First-principles data

compound & space group & functional & result \\
\hline
La$_{2}$MgTe$_{5}$Zn & Cmc2$_{1}$, orthorhombic & r²SCAN+rVV10 & second-order elastic constant C$_{11}$ 98.6 GPa; second-order elastic constant C$_{12}$ 33.8 GPa; second-order elastic constant C$_{13}$ 36.9 GPa; second-order elastic constant C$_{22}$ 86.3 GPa; second-order elastic constant C$_{23}$ 33.9 GPa; second-order elastic constant C$_{33}$ 81.3 GPa \\
BaO$_{7}$Si$_{2}$Zn$_{2}$ & Cmcm, orthorhombic & r²SCAN & second-order elastic constant C$_{44}$ 29.0 GPa; second-order elastic constant C$_{55}$ 53.9 GPa; second-order elastic constant C$_{66}$ 27.9 GPa \\
Sn$_{4}$SrTe$_{5}$ & Immm, orthorhombic & r²SCAN+rVV10 & second-order elastic constant C$_{11}$ 78.8 GPa; second-order elastic constant C$_{12}$ 4.4 GPa; second-order elastic constant C$_{13}$ 47.4 GPa; second-order elastic constant C$_{22}$ 124 GPa; second-order elastic constant C$_{23}$ 5.0 GPa; second-order elastic constant C$_{33}$ 80.5 GPa \\
Y3Zn & Immm & r²SCAN & second-order elastic constant C$_{44}$ 25.9 GPa; second-order elastic constant C$_{55}$ 38.4 GPa; second-order elastic constant C$_{66}$ 37.0 GPa \\
TiCr2Mn3 & P4/mmm & r²SCAN & second-order elastic constant C$_{11}$ 143 GPa; second-order elastic constant C$_{12}$ 55.9 GPa; second-order elastic constant C$_{13}$ 48.9 GPa; second-order elastic constant C$_{33}$ 130 GPa; second-order elastic constant C$_{44}$ 87.9 GPa; second-order elastic constant C$_{66}$ 79.3 GPa \\
NiSnY$_{2}$ & P2$_{1}$/m, monoclinic & r²SCAN & second-order elastic constant C$_{46}$ -1.5 GPa \\
Cu$_{2}$Te$_{3}$ & R-3m, rhombohedral & r²SCAN+rVV10 & second-order elastic constant C$_{11}$ 111 GPa; second-order elastic constant C$_{12}$ 45.5 GPa; second-order elastic constant C$_{13}$ 51.5 GPa; second-order elastic constant C$_{33}$ 78.9 GPa; second-order elastic constant C$_{44}$ 8.6 GPa; second-order elastic constant C$_{14}$ -7.9 GPa \\
Ba$_{4}$N$_{4}$Ti & P-1, triclinic & r²SCAN & second-order elastic constant C$_{24}$ 5.5 GPa; second-order elastic constant C$_{25}$ 17.8 GPa; second-order elastic constant C$_{26}$ 7.7 GPa; second-order elastic constant C$_{34}$ -13.7 GPa; second-order elastic constant C$_{35}$ -3.1 GPa; second-order elastic constant C$_{36}$ 9.2 GPa \\
C23H32O6 & P1 & r²SCAN+rVV10 & second-order elastic constant C$_{11}$ 31.6 GPa; second-order elastic constant C$_{12}$ 10.7 GPa; second-order elastic constant C$_{13}$ 11.0 GPa; second-order elastic constant C$_{22}$ 29.6 GPa; second-order elastic constant C$_{23}$ 21.5 GPa; second-order elastic constant C$_{33}$ 23.2 GPa \\
Ca$_{3}$Sr$_{4}$Zn$_{2}$ & C2/m, monoclinic & r²SCAN & second-order elastic constant C$_{11}$ 25.0 GPa; second-order elastic constant C$_{12}$ 12.0 GPa; second-order elastic constant C$_{13}$ 13.4 GPa; second-order elastic constant C$_{22}$ 26.7 GPa; second-order elastic constant C$_{23}$ 11.4 GPa; second-order elastic constant C$_{33}$ 27.7 GPa \\
F$_{3}$O$_{3}$V$_{2}$ & P1, triclinic & r²SCAN+U & second-order elastic constant C$_{11}$ 87.8 GPa; second-order elastic constant C$_{12}$ -32.7 GPa; second-order elastic constant C$_{13}$ 22.9 GPa; second-order elastic constant C$_{22}$ 85.7 GPa; second-order elastic constant C$_{23}$ 30.6 GPa; second-order elastic constant C$_{33}$ 146 GPa \\
C$_{7}$H$_{7}$N$_{2}$NdO$_{8}$ & P-1, triclinic & r²SCAN+rVV10 & second-order elastic constant C$_{11}$ 39.1 GPa; second-order elastic constant C$_{12}$ 26.7 GPa; second-order elastic constant C$_{13}$ 23.7 GPa; second-order elastic constant C$_{22}$ 57.9 GPa; second-order elastic constant C$_{23}$ 25.9 GPa; second-order elastic constant C$_{33}$ 73.0 GPa \\
Ag$_{3}$F$_{6}$Pd & P2$_{1}$/c, monoclinic & r²SCAN & second-order elastic constant C$_{44}$ 10.3 GPa; second-order elastic constant C$_{55}$ 7.4 GPa; second-order elastic constant C$_{66}$ 11.9 GPa; second-order elastic constant C$_{15}$ -3.6 GPa; second-order elastic constant C$_{25}$ -4.4 GPa; second-order elastic constant C$_{35}$ 4.0 GPa \\
Al$_{2}$Ba & Fd-3m, cubic & r²SCAN & second-order elastic constant C$_{11}$ 89.0 GPa; second-order elastic constant C$_{12}$ 22.2 GPa; second-order elastic constant C$_{44}$ 33.5 GPa \\
V3MnRu4 & Pmmm & r²SCAN & second-order elastic constant C$_{44}$ 73.2 GPa; second-order elastic constant C$_{55}$ 122 GPa; second-order elastic constant C$_{66}$ 117 GPa \\
Al$_{4}$Ba$_{3}$Ga$_{4}$ & Immm, orthorhombic & r²SCAN & second-order elastic constant C$_{11}$ 99.2 GPa; second-order elastic constant C$_{12}$ 23.7 GPa; second-order elastic constant C$_{13}$ 30.2 GPa; second-order elastic constant C$_{22}$ 63.3 GPa; second-order elastic constant C$_{23}$ 31.1 GPa; second-order elastic constant C$_{33}$ 86.9 GPa \\